Calculated properties

compound & space group & theory & remark & result \\
\hline
KNO & P21/m, monoclinic & DFT (r2SCAN) & - & volume of the conventional unit cell 199.2 Å³; number of atoms in the cell 12 \\
Mn2Ba2O5 & P4/mmm, tetragonal & r²SCAN-L & not the ground state & unit-cell volume 126.2 Å³; number of atoms in the cell 9; volume per atom 14.02 Å³ \\
ZrSn3Te5Se3 & P1 & rVV10 & - & cell volume V (12 atoms) 376.8 Å³; volume per atom 31.40 Å³ \\
Bi6Ti3WO18 & P1 & DFT (r2SCAN) & - & cell volume (Z = 1) 367.6 Å³ \\
ThCs4O4 & C2/m, monoclinic & r²SCAN+rVV10 & - & cell volume 447.5 Å³; number of formula units Z 2 \\
Ag3Na2RbP2 & R-3m, rhombohedral & r²SCAN+rVV10 & - & cell volume V (hexagonal axes, 24 atoms) 557.5 Å³ \\
C6H16Cu2N2O12 & P-1 & r²SCAN+D3(BJ) & - & conventional cell volume (38 atoms) 338.6 Å³ \\
ε-trinickel nitride & - & vdW-DF3-opt2 & - & cell volume (8 atoms) 77.22 Å³ \\
ZnAu2Cu & I-4m2, tetragonal & MACE-MPA-0 (machine-learned potential) & - & unit-cell volume 125.9 Å³; number of atoms in the cell 8 \\
Ni3Ti-type Pd3Hf & - & revPBE+D3 & - & unit cell volume 246.2 Å³; number of atoms in the cell 16 \\
ZnGa2Se3S & Cm & DFT (r2SCAN) & - & unit-cell volume 325.2 Å³; number of formula units Z 2 \\
CoFeNbSi & F-43m, cubic & vdW-DF-cx & - & cell volume V 198.2 Å³; number of formula units Z 4; volume per atom 12.39 Å³ \\
In4ZnMg3As4Se4 & R3m, rhombohedral & SOGGA & - & unit cell volume (hexagonal axes) 1281 Å³; number of formula units Z 3 \\
lanthanum scandium oxide & Imma, orthorhombic & DFT (r2SCAN) & - & unit cell volume (Z = 4) 266.2 Å³; volume per atom 13.31 Å³ \\
manganese metal & P63/mmc, hexagonal & DFT-PBEsol & - & volume of the unit cell 41.26 Å³; number of atoms in the cell 4; volume per atom 10.31 Å³ \\
TiHf2KN4 & R3m, rhombohedral & DFT (r2SCAN) & - & cell volume (hexagonal axes) 302.2 Å³; number of formula units Z 3 \\
Na3BP2 & P21/c, monoclinic & DFT (r2SCAN) & - & unit cell volume 543.8 Å³; number of atoms in the cell 24 \\
WSTe & R3m, rhombohedral & rev-vdW-DF2 & - & unit cell volume (hexagonal axes, 9 atoms) 193.6 Å³; volume per atom 21.51 Å³ \\
KRbTeBr4I2 & Cm, monoclinic & hybrid DFT (HSE06) & - & volume of the unit cell (Z = 2) 723.5 Å³; volume per atom 40.20 Å³ \\
PbSiO4 & F-43m, cubic & DFT (r2SCAN) & - & unit cell volume (24 atoms) 576.8 Å³ \\
Ba2ZnWO6 & Fm-3m & hybrid DFT (HSE06) & - & unit cell volume (Z = 4) 537.0 Å³ \\
Ag2InAlSe4 & Pc & r²SCAN+rVV10 & - & cell volume (16 atoms) 414.9 Å³ \\
NbTiSi4 & Amm2, orthorhombic & DFT-PBE & - & cell volume V (12 atoms) 176.1 Å³ \\
ReRhAs2Te2 & P21212, orthorhombic & r²SCAN+rVV10 & - & unit-cell volume 241.8 Å³; number of formula units Z 2 \\